Computed values

Formula & Space group & Case & Method & Remark & Result \\
\hline
orthorhombic HfZnAl$_2$ & Cmmm, orthorhombic & - & HSE06 & - & volume 17 A^3/atom \\
orthorhombic KNp$_2$Te$_6$ & Immm, orthorhombic & (001)-plane biaxial strain: +3%, cell clamped out of plane & vdW-DF2 & doubtful: the k-mesh, or the interpolation on it, may be too coarse & total magnetic moment per atom 0.7 μB per atom \\
monoclinic Fe$_6$Zn$_2$Ga & C2/m, monoclinic & - & r2SCAN & - & EFG V$_{zz}$ (Zn) -2.15 ×10²¹ V/m²; asymmetry parameter of the electric field gradient at Zn 0.51; Zn NQCC (absolute value) 6.33 MHz; position of the highest-frequency peak in the zinc NQR spectrum 1.82 MHz; EFG V$_{zz}$ (Ga) -4.10 ×10²¹ V/m²; asymmetry parameter of the electric field gradient at Ga 0.14 \\
tetragonal Rb$_2$CdF$_2$I$_2$ & I4/mmm, tetragonal & - & SOGGA & - & wavenumber of the lowest-lying optical phonon at the Brillouin zone centre (negative if imaginary) 35.36 cm⁻¹; orientationally averaged electronic relative permittivity ε$_r$,∞ 3.437; isotropically averaged refractive index n(λ → ∞) 1.854; Δn (n$_e$ − n$_o$) 0.151 \\
tetragonal RuPd$_2$Pt & P4mm, tetragonal & - & r2SCAN & - & average interband dielectric loss factor ε″ over the 800–2500 nm band 95 \\
tetragonal Ca$_2$ZnSn & P4/mmm, tetragonal & Sn$_{\mathrm{Zn}}^{0}$, 32-atom supercell & vdW-DF2 & - & electronic DOS in a window of about ±0.4 eV centered on the Fermi energy 0.461 states/eV per atom \\
Ti(0001)/CaO(001) & - & - & r²SCAN+rVV10 & this method failed a lab check: a work of adhesion's change between two substrates & work of separation 1.47 J m⁻²; metal–substrate work of adhesion W$_a$ (not exceeding 2σ_metal) 1.47 J m⁻²; wetting angle 113 degrees \\
Cd5(BO3)3F & Cm & - & r2SCAN & - & E$_{hull}$ 1 meV per atom; cohesive energy of the solid 4.77 eV atom⁻¹; density ρ 5.82 g/cc \\